orthorhombic ZrRhZn2 [Pmmn, #59]
functional: r²SCAN
absorption cross section per unit volume of a small sphere in water from 400 to 700 nm: 14 μm²/μm³
absorption cross section per unit volume of a small sphere in water from 700 to 1350 nm: 3.9 μm²/μm³

Pt3AuO6 [Cmmm]
functional: r²SCAN
absorption cross section per unit volume of a small sphere in water from 400 to 700 nm: 11 μm²/μm³
absorption cross section per unit volume of a small sphere in water from 700 to 1350 nm: 2.7 μm²/μm³